DFT results

We ran r²SCAN on Ga$_4$Zn$_2$Se$_5$S$_3$ (P2$_1$) and found that its unit cell volume is 639.0 Å³ and its number of formula units Z is 2.

When In2SSe2 (Imm2) is calculated with LDA, the unit cell volume is 263.4 Å³ and the number of formula units Z is 2.

When WLi$_4$O$_5$ (I4) is calculated with r²SCAN, the unit cell volume (Z = 2) is 176.6 Å³ and the volume per atom is 8.830 Å³.

When Ag4SiGeTe6 (Cm) is calculated with GGA-PBEsol, the unit cell volume (24 atoms) is 717.4 Å³.

When Ir$_3$Co$_5$Ti$_4$ (Pm) is calculated with MACE-MPA-0 (machine-learned potential) (remark: doubtful: it relaxed to a cell whose proportions differ from the given one's by over 8%), the unit cell volume is 158.7 Å³ and the number of formula units Z is 1.

We ran LDA on RuSi$_2$ (Fm-3m) and found that its unit cell volume (Z = 4) is 177.5 Å³.

When zinc-blende InP is calculated with Vashishta (force field), the unit cell volume is 202.1 Å³ and the number of atoms in the cell is 8.

When VTi$_3$C$_2$P$_2$ (P-3m1) is calculated with HSEsol, the unit cell volume is 186.6 Å³, the number of atoms in the cell is 16 and the volume per atom is 11.66 Å³.